formula	space group	system	functional	remark	result
Cu2Si0.25Ge0.75Se3	Cc, #9	randomly substituted solid solution	DFT-r2SCAN	-	average Si–Se nearest-neighbor distance 2.33 Å; average Ge–Se nearest-neighbor distance 2.43 Å
P63/mmc Cd(0001) on I-42d AgInS2(103)	-	-	r2SCAN+rVV10 with HSE06 band edges	this method failed a lab check: a barrier's change between two metals on one substrate	barrier height ΦBn 0.468 eV; barrier height ΦBp 0.986 eV
Pd4TiZrHfAs4	Pm, #6	-	DFT-r2SCAN	-	Hf rms displacement from equilibrium along a, ⟨u_a²⟩^(1/2), at 298 K 0.075 Å; rms vibrational amplitude of Hf in the b direction at 298 K 0.072 Å; rms displacement of Hf along c at 298 K 0.067 Å; Zr rms displacement from equilibrium along a, ⟨u_a²⟩^(1/2), at 298 K 0.067 Å; rms vibrational amplitude of Zr in the b direction at 298 K 0.071 Å; rms displacement of Zr along c at 298 K 0.068 Å
Al2Ni2Ti	R3m, #160	-	MACE-MPA-0 (machine-learned potential)	-	arithmetic mean of the Voigt and Reuss shear moduli 28.05 GPa; E_Hill 77.99 GPa; elastic tensor component C11 176.6 GPa; elastic tensor component C12 81.64 GPa; elastic tensor component C13 73.21 GPa; elastic tensor component C33 273.0 GPa
RuCoO4	P21/c, #14	-	DFT-HSE06	-	calculated band gap Eg 1.61 eV
Ti6Ir5Zn	C2/m	-	DFT-r2SCAN	-	wavelength of the reflectance dip 480 nm; minimum reflectance of the dip 50 %
Al3InN2As2	Cm, #8	-	HSEsol	-	calculated band gap Eg 0.00 eV
ScAs (100) (Fm-3m) deposited on Pd7Se2 (001) (P21/c)	-	-	r2SCAN+rVV10	-	interfacial work of separation 1.88 J m-2; shortest film–substrate distance 2.51 Å; contact potential difference Φ(ScAs) − Φ(Pd7Se2) -0.62 eV
NpSr2KBr8	P2/m, #10	-	r2SCAN+U	-	magnetic moment per atom 0.33 μ_B/atom
Sn5Nb6Sc	R-3m, #166	-	DFT-r2SCAN	-	mean Sc Bader volume 13.2 Å^3; mean Nb Bader volume 17.4 Å^3; mean Sn Bader volume 25.9 Å^3
wurtzite GaN	-	vacancy-calcium pair (Va_N–Ca_Ga)	DFT-HSE06	-	total magnetic moment in charge state +2 0 μB; total magnetic moment in charge state +1 1 μB; total magnetic moment in charge state 0 0 μB
SrNiZn3	Cmcm	-	DFT-r2SCAN	-	plasma energy ħω_p 3.94 eV; Fermi velocity vF (rms) 4.77 ×10⁵ m/s; ρλ 16.7 ×10⁻¹⁶ Ω m²; ωp,min 3.33 eV; ħω_p (max) 4.39 eV; ρ × λ (best axis) 13.8 ×10⁻¹⁶ Ω m²
Na3Tl2RuO6	C2/m	-	DFT-r2SCAN	-	magnetic polarization J 0.079 T; spin polarization at the Fermi level -84 %
cubic In2Ge2O7	-	germanium interstitial, in the growth that favours it most	r2SCAN with HSE06 band edges	further charges may be stable	formation energy at the VBM for charge state +4 -5.61 eV; formation energy at the VBM for charge state 0 4.94 eV
GaInRb2S4	P2/m, #10	-	optPBE-vdW	without LO-TO splitting	highest Γ-point phonon frequency 285 cm^-1
Ta2Mn3Co	R-3m	-	SevenNet-0 (machine-learned potential)	-	arithmetic mean of the Voigt and Reuss shear moduli 36.91 GPa; E_Hill 104.0 GPa; elastic tensor component C11 264.1 GPa; elastic tensor component C12 182.2 GPa; elastic tensor component C13 148.3 GPa; elastic tensor component C33 238.3 GPa